Calculated properties

C2Cr2Sc (Fddd) by r²SCAN => ρλ figure of merit along the worst transport axis 34.9 ×10⁻¹⁶ Ω m²
HfSe2 on Mo0.25W0.75S2 by r²SCAN+rVV10 => binding energy per unit area 15.6 meV/Å², interfacial distance 3.44 Å, potential step due to the interface dipole 0.0228 eV
AgBiO2 (P21/m) by vdW-DF3-opt2 => average volume per atom 17.9 Å³ per atom
Cl3Sc (R-3), electrons by r²SCAN + SOC (remark: The electrons are so heavy that they may hop rather than move in bands, which the calculation assumes) => Seebeck coefficient α for a doping density of 1e+18/cm³ at 300 K -808 uV/K, Seebeck coefficient α for a doping density of 1e+19/cm³ at 300 K -610 uV/K, Seebeck coefficient α for a doping density of 1e+20/cm³ at 300 K -411 uV/K, Seebeck coefficient α for a doping density of 1e+21/cm³ at 300 K -213 uV/K